compound & space group & functional & plasma frequency [eV] & rms Fermi velocity [×10⁵ m/s] & resistivity times mean free path [×10⁻¹⁶ Ω m²] & lowest plasma frequency [eV] & highest plasma frequency [eV] & resistivity times mean free path along best axis [×10⁻¹⁶ Ω m²] \\
\hline
Cr3W4 & I4/mmm & r2SCAN & 3.62 & 4.58 & 19.8 & 2.88 & 3.94 & 16.9 \\